Simulation summary

Compound; Space group; Method; Result
RbAuS2; P4/mbm; PBEsol; "unit cell volume 208.2 Å³; number of formula units Z 2"
BaAu2; #191; PBEsol+SOC; "unit cell volume 80.85 Å³; number of atoms in the cell 3"